1. BaPtAl₃ [I4mm]: r2SCAN energy above the ground-state hull 98 meV atom⁻¹, cohesion energy 4.35 eV per atom, density of states at the Fermi energy 0.48 per eV per atom, γ_bare 5.65 mJ/(mol K²), crystallographic density D_x 6.18 g cm⁻³, ΔH_f (incl. SOC) -0.645 eV per atom
2. Cr₂Pt₉Ge [P4/mmm]: r2SCAN energy above the ground-state hull 40 meV atom⁻¹, cohesion energy 5.46 eV per atom, density of states at the Fermi energy 1.05 per eV per atom, γ_bare 29.8 mJ/(mol K²), crystallographic density D_x 17.89 g cm⁻³, ΔH_f (incl. SOC) -0.275 eV per atom
3. W3Ru [Pm-3m]: PBEsol+DMFT γ_el 9.280 mJ/(mol K²)
4. ZrNbMn [I4mm]: r2SCAN energy above the ground-state hull 162 meV atom⁻¹, cohesion energy 5.04 eV per atom, density of states at the Fermi energy 0.60 per eV per atom, γ_bare 4.26 mJ/(mol K²), crystallographic density D_x 7.12 g cm⁻³
5. MgGa₂O₄ [P4₁22]: r2SCAN phonon entropy S_ph(50 K) 2.8 J/(mol K), phonon entropy S_ph(100 K) 17.5 J/(mol K), phonon entropy S_ph(200 K) 62.3 J/(mol K), phonon entropy S_ph(298 K) 106.4 J/(mol K), phonon entropy S_ph(600 K) 208.6 J/(mol K), phonon entropy S_ph(1000 K) 293.3 J/(mol K)
6. Sr2CoO4 [C2/m]: r²SCAN+U energy above the ground-state hull 6 meV atom⁻¹, density of states at the Fermi energy 0.05 per eV per atom, γ_bare 0.77 mJ/(mol K²), crystallographic density D_x 5.39 g cm⁻³
7. ordered MgTe₀.₂Se₀.₈ [I4̄m2]: r²SCAN+rVV10 constant-volume heat capacity at 50 K 15.0 J/(mol K), constant-volume heat capacity at 100 K 28.8 J/(mol K), constant-volume heat capacity at 200 K 42.0 J/(mol K), constant-volume heat capacity at 298 K 46.0 J/(mol K), constant-volume heat capacity at 600 K 48.8 J/(mol K), constant-volume heat capacity at 1000 K 49.6 J/(mol K)
8. NaAg2TcCl8 [P2/m]: r²SCAN+rVV10 energy above the ground-state hull 29 meV atom⁻¹, cohesion energy 3.10 eV per atom, density of states at the Fermi energy 0.21 per eV per atom, γ_bare 5.8 mJ/(mol K²), crystallographic density D_x 3.65 g cm⁻³
9. Sr2AgSi3 [Fmmm]: r2SCAN energy above the ground-state hull 0.0 meV atom⁻¹, cohesion energy 3.94 eV per atom, density of states at the Fermi energy 0.12 per eV per atom, γ_bare 1.74 mJ/(mol K²), crystallographic density D_x 4.25 g cm⁻³
10. ordered Hf₁.₅Zr₁.₅Sn [Pmmm]: r2SCAN energy above the ground-state hull 85 meV atom⁻¹, cohesion energy 5.66 eV per atom, density of states at the Fermi energy 0.83 per eV per atom, γ_bare 7.84 mJ/(mol K²), crystallographic density D_x 9.91 g cm⁻³, ΔH_f (incl. SOC) -0.327 eV per atom
11. Co2NiAl2 [R3m]: PBEsol+DMFT γ_el 45.865 mJ/(mol K²)
12. BaO [P63/mmc]: r2SCAN absolute entropy at 298.15 K 68.90 J/(mol K) [experimental value: BaO (cubic, Fm-3m): standard entropy = 72.1 J/(mol K) (298 K)]